First-principles data

With r²SCAN, we obtain for BaCa₂LaIr [P4/mmm] a number of interstitial electrons per formula unit of 0.10.

With r2SCAN+rVV10, we obtain for Rb₆I₂Br₃ [C2/m] a number of interstitial electrons per formula unit of 0.48.

With r2SCAN+rVV10, we obtain for Ba7SrPt3 [Cm] a number of interstitial electrons per formula unit of 0.17.

Calculations on Zr₃GaAl₃ [C2/m] with r²SCAN yield a number of interstitial electrons per formula unit of 0.11.